DFT results

With DFT-r2SCAN, we obtain for Cu2ZrSeS2 (No. 12) a Cu–S nearest-neighbor distance of 2.28 Å, a Cu–Se nearest-neighbor distance of 2.38 Å and a Zr–S nearest-neighbor distance of 2.44 Å.
Calculations on TlRuF5 (No. 15) with DFT-r2SCAN yield a Ru–F nearest-neighbor distance of 1.88 Å and a Tl–F nearest-neighbor distance of 2.67 Å.
Calculations on CuAu2F12 (C2/c) with r2SCAN+U yield an Au–F nearest-neighbor distance of 1.88 Å and a Cu–F nearest-neighbor distance of 1.94 Å.
With r2SCAN+rVV10, we obtain for K4Ba2SnP4 (No. 9) a Sn–P nearest-neighbor distance of 2.53 Å, a K–P nearest-neighbor distance of 3.17 Å and a Ba–P nearest-neighbor distance of 3.23 Å.
Calculations on KDy(C2O4)(SO4)·H2O (P21/c) with r2SCAN+rVV10 yield a H–O nearest-neighbor distance of 0.97 Å, a C–O nearest-neighbor distance of 1.25 Å, a S–O nearest-neighbor distance of 1.47 Å, a Dy–O nearest-neighbor distance of 2.28 Å and a K–O nearest-neighbor distance of 2.72 Å.
With DFT-r2SCAN, we obtain for ScTi2SnC (No. 123) a Ti–C nearest-neighbor distance of 2.12 Å, a Sc–C nearest-neighbor distance of 2.26 Å and a Sc–Sn nearest-neighbor distance of 3.00 Å.
Calculations on calcium magnesium dioxide (No. 59) with DFT-r2SCAN yield a Mg–O nearest-neighbor distance of 2.10 Å and a Ca–O nearest-neighbor distance of 2.30 Å.
With r2SCAN+rVV10, we obtain for Mg3Ga2Se6 (R3) a Ga–Se nearest-neighbor distance of 2.42 Å and a Mg–Se nearest-neighbor distance of 2.46 Å.
Calculations on C10H13ClN4O3 (No. 2) with r2SCAN+rVV10 yield a H–N nearest-neighbor distance of 1.01 Å, a C–H nearest-neighbor distance of 1.09 Å, a C–O nearest-neighbor distance of 1.22 Å, a C–N nearest-neighbor distance of 1.32 Å, a distance between nearest carbon atoms of 1.40 Å and a C–Cl nearest-neighbor distance of 1.81 Å.
With r2SCAN+rVV10, we obtain for Rb3CeP2S8 (No. 4) a P–S nearest-neighbor distance of 2.01 Å, a Ce–S nearest-neighbor distance of 2.91 Å and a Rb–S nearest-neighbor distance of 3.29 Å.
With DFT-r2SCAN, we obtain for zirconium monoboride (No. 62) a distance between nearest boron atoms of 1.89 Å and a Zr–B nearest-neighbor distance of 2.53 Å.
With r2SCAN+rVV10, we obtain for LaBi2 (No. 63) a distance between nearest bismuth atoms of 3.28 Å and a La–Bi nearest-neighbor distance of 3.34 Å.
Calculations on Ac4NiRhBr2 (No. 10) with r2SCAN+rVV10 yield an Ac–Ni nearest-neighbor distance of 2.94 Å, an Ac–Rh nearest-neighbor distance of 2.95 Å and an Ac–Br nearest-neighbor distance of 3.50 Å.
Calculations on NbCoZn2 (No. 216) with DFT-r2SCAN yield a Co–Zn nearest-neighbor distance of 2.61 Å, a Nb–Co nearest-neighbor distance of 2.61 Å and a Nb–Zn nearest-neighbor distance of 2.61 Å.
Calculations on Li3Tl3CdCl8 (No. 166) with r2SCAN+rVV10 yield a Li–Cl nearest-neighbor distance of 2.59 Å, a Cd–Cl nearest-neighbor distance of 2.64 Å and a Tl–Cl nearest-neighbor distance of 3.15 Å.
Calculations on ZrV2Ni4As4 (No. 6) with DFT-r2SCAN yield a Ni–As nearest-neighbor distance of 2.29 Å, a V–As nearest-neighbor distance of 2.46 Å and a Zr–As nearest-neighbor distance of 2.69 Å.
With DFT-r2SCAN, we obtain for GeO2 (I4/m) a Ge–O nearest-neighbor distance of 1.87 Å.
With DFT-r2SCAN, we obtain for Cu2Au5Ga (No. 139) a distance between nearest gold atoms of 2.80 Å, an Au–Ga nearest-neighbor distance of 2.80 Å and a Cu–Au nearest-neighbor distance of 2.80 Å.
With DFT-r2SCAN, we obtain for La3Ni7Zn2 (No. 166) a Ni–Zn nearest-neighbor distance of 2.47 Å, a distance between nearest nickel atoms of 2.53 Å, a La–Ni nearest-neighbor distance of 2.96 Å and a La–Zn nearest-neighbor distance of 2.99 Å.
With r2SCAN+U, we obtain for Mg2FeSbO6 (No. 146) a Sb–O nearest-neighbor distance of 1.96 Å, a Fe–O nearest-neighbor distance of 1.97 Å and a Mg–O nearest-neighbor distance of 2.03 Å.
Calculations on Ba6RhS (No. 148) with DFT-r2SCAN yield a Ba–Rh nearest-neighbor distance of 3.10 Å and a Ba–S nearest-neighbor distance of 3.21 Å.
With r2SCAN+rVV10, we obtain for K2[B(OH)3](C2O4) (No. 62) a H–O nearest-neighbor distance of 0.98 Å, a C–O nearest-neighbor distance of 1.25 Å, a B–O nearest-neighbor distance of 1.36 Å and a K–O nearest-neighbor distance of 2.67 Å.
Calculations on Nb14RhIr (No. 65) with DFT-r2SCAN yield a Nb–Ir nearest-neighbor distance of 2.76 Å, a Nb–Rh nearest-neighbor distance of 2.76 Å and a distance between nearest niobium atoms of 2.77 Å.
With DFT-r2SCAN, we obtain for TbAu2Al2 (No. 129) an Au–Al nearest-neighbor distance of 2.46 Å and a Tb–Al nearest-neighbor distance of 3.29 Å.
With DFT-r2SCAN, we obtain for K3NaCu2H6 (No. 164) a Cu–H nearest-neighbor distance of 1.59 Å, a Na–H nearest-neighbor distance of 2.37 Å and a K–H nearest-neighbor distance of 2.66 Å.
Calculations on Y8Ge5S (I-4) with DFT-r2SCAN yield an Y–S nearest-neighbor distance of 2.82 Å and an Y–Ge nearest-neighbor distance of 2.86 Å.
Calculations on Ba5Mg4Au4 (No. 87) with DFT-r2SCAN yield a Mg–Au nearest-neighbor distance of 2.82 Å and a Ba–Au nearest-neighbor distance of 3.37 Å.
With r2SCAN+U, we obtain for CaPbCoF6 (No. 163) a Co–F nearest-neighbor distance of 2.05 Å, a Ca–F nearest-neighbor distance of 2.25 Å and a Pb–F nearest-neighbor distance of 2.47 Å.
With r2SCAN+U+rVV10, we obtain for Cs2RbCoCl6 (Fm-3m) a Co–Cl nearest-neighbor distance of 2.26 Å, a Rb–Cl nearest-neighbor distance of 3.03 Å and a Cs–Cl nearest-neighbor distance of 3.76 Å.
With DFT-r2SCAN, we obtain for V5In (No. 65) a distance between nearest vanadium atoms of 2.50 Å and a V–In nearest-neighbor distance of 2.73 Å.
With DFT-r2SCAN, we obtain for zinc diselenite (No. 60) a Se–O nearest-neighbor distance of 1.67 Å and a Zn–O nearest-neighbor distance of 2.08 Å.
With DFT-r2SCAN, we obtain for ZrAg2Zn (P4mm) an Ag–Zn nearest-neighbor distance of 2.70 Å, a distance between nearest silver atoms of 2.86 Å and a Zr–Zn nearest-neighbor distance of 2.87 Å.